Calculated properties

According to LDA, 2H-LiNbS2 (P63/mmc) (at 12 gigapascals) has a m_h* (harmonic average over directions) of 0.496 m0.
At the r2SCAN level, LaZn2 (Imma) shows a transport spin polarisation P_t (negative for minority spin) of 0.0 %, a minimum plasma energy ħω_p over all directions of 3.52 eV, an ω_p (maximum over directions) of 3.63 eV, a bulk resistivity times mean free path, ρ_0λ of 14.4 10⁻¹⁶ Ω m², a ρλ along the best axis of 13.3 10⁻¹⁶ Ω m² and a worst-axis ρλ product of 15.8 10⁻¹⁶ Ω m².
According to r²SCAN+rVV10, ScMoCl6 (P2/m) has a ρ of 3.04 g/cc, an E_compound − E_competing phases of 2 meV atom⁻¹ and an E_coh of 4.15 eV atom⁻¹.
According to r2SCAN, Tl3ScF6 (P4/mnc) has a heat of formation of -2.85 eV atom⁻¹.
According to optB88-vdW, Zr3CN2 (I4/mmm) has a DOS near E_F (about ±0.2 eV) of 0.271 states/eV per atom.
At the GW (G0W0 from PBEsol) level, zinc-blende GaAs (F-43m) shows a theoretical band gap E_g of 1.31 eV. Experiment gives it a band gap of 1.43 eV (zincblende).
At the r2SCAN level, LiPdCu4 (Pmma) shows a ρ of 8.40 g/cc, an E_compound − E_competing phases of 15 meV atom⁻¹, an E_coh of 3.67 eV atom⁻¹ and a density of states at the Fermi level of 0.28 per eV per atom.
At the r²SCAN+rVV10 level, BaP2 (P21/c) shows a theoretical Kane energy E_P of the lowest direct interband transition of 0.24 eV.
According to r2SCAN, CaSb2O4 (P42/mbc) has a V/N of 18.7 Å³/atom.
According to PBE, rock-salt SrS (+3.6% biaxial strain parallel to (001)) (remark: doubtful) has an electron effective mass of 0.44 m0.
According to r2SCAN, MgVO(PO4) (C2/c) has a heat of formation of -2.72 eV atom⁻¹.
At the r2SCAN level, W4CrSi2B (I4/mcm) shows a heat of formation of -0.20 eV atom⁻¹.
At the LDA level, Hf4TiSnSi2O16 (P-4m2) shows an ε_s of 21.2.
At the PBEsol level, Ge2Sb2Se2Te3 (Cm) (under biaxial strain of +2.4% in the (001) plane, other dimensions fixed) shows a nearest-neighbor distance averaged over all atoms of 2.755 Å, a minimum distance from Sb to its nearest neighbors of 2.898 Å and a distance from Sb to its farthest first-shell neighbor of 3.109 Å.
According to PBEsol, B2 RhAl (at 1.5 gigapascals) has a DOS near E_F (about ±0.2 eV) of 0.273 states/eV per atom, an average electron speed at the Fermi level of 5.106 10⁵ m/s, a Hill shear modulus of 103.0 GPa, a Young's modulus (Voigt–Reuss–Hill average) of 267.4 GPa, a C11 of 325.0 GPa and a C12 of 167.7 GPa.
According to a test of r²SCAN+U's magnetic order (no splitting calculated), Dy2MnSbO7 (Imma) has an average altermagnetic splitting ⟨ΔE⟩ from HSE06 of 0.000 eV.